Simulation summary

V3WRu2 (P4/mmm) by r2SCAN -> formation energy -0.3 eV per atom
Ga4Ta3Zr2 (P21/c) by r2SCAN -> formation energy -0.5 eV per atom
Cd5Zn22O27 (Imm2) by PBE0 -> formation energy -1.4 eV per atom
ordered BaAl1.5Ga0.5Se4 (Pm) by PBEsol -> formation energy -1.2 eV per atom
NbIr3Rb2O12 (C2) by r2SCAN -> formation energy -1.4 eV per atom
SnSrSc2O6 (R3) by LDA (remark: doubtful: it includes the strain energy of another functional's geometry) -> formation energy -3.2 eV per atom
Al7Ni4Ca3 (C2/m) by r2SCAN -> formation energy -0.4 eV per atom
Zn0.25Mg0.75Te (P63mc), random-alloy phase by r2SCAN+rVV10 -> formation energy -0.9 eV per atom
CoCO3F (C2/c) by r2SCAN+U+rVV10 -> formation energy -1.4 eV per atom
Cs3Hg6Tl (R-3m) by r2SCAN -> formation energy -0.2 eV per atom
TaRu4Al3 (P4/mmm) by LAK -> formation energy -0.8 eV per atom
CaIrF6 (R-3) by r2SCAN -> formation energy -2.6 eV per atom
Ru2CoS6 (P-3) by r2SCAN+rVV10 -> formation energy -0.7 eV per atom
CdPbSe2 (Pmc21) by MACE-MPA-0 (machine-learned potential) -> formation energy -0.5 eV per atom
Fe3NiBa4O12 (R-3m) by r2SCAN+U -> formation energy -2.1 eV per atom
ordered Ba1.5Sr0.5SiO4 (Amm2) by HSE06 -> formation energy -2.8 eV per atom
alpha-LiBO2 by LDA -> formation energy -2.6 eV per atom [measured: formation enthalpy -1032.2 kJ/mol (298.15 K)]
AlIrRhTa (I-4m2) by r2SCAN -> formation energy -0.8 eV per atom
SnYMg2N (P4/mmm) by vdW-DF3-opt1 (remark: doubtful: it includes the strain energy of another functional's geometry) -> formation energy -0.9 eV per atom
CrPO4 (Imma) by r2SCAN+U -> formation energy -2.5 eV per atom
chalcopyrite AlAgS2 by PET-MAD-S 1.6+D3(BJ) (machine-learned potential) -> formation energy -1.0 eV per atom
TaAs (P63/mmc) by r2SCAN -> formation energy -0.6 eV per atom
ordered ReAl0.5Ga0.5Si (P21/m), superlattice with a 2 + 2 repeat by HSE06 -> formation energy -0.5 eV per atom
MgTlSbBr6 (P-31c) by SCAN+rVV10 -> formation energy -1.2 eV per atom